r2SCAN+U predicts that monoclinic CsTl2NpCl6 (space group P2_1/c, no. 14) has an other spins edge below the valence band top of 1.53 eV and an other spins edge above the conduction band bottom of 0.21 eV.
r2SCAN + SOC predicts that K2CaThTe4 (space group P2/m) has a valence spin splitting of 0.00 meV, a valence spin splitting coefficient α of 0.00 eV Å, a conduction spin splitting of 0.00 meV and a conduction spin splitting coefficient α of 0.00 eV Å.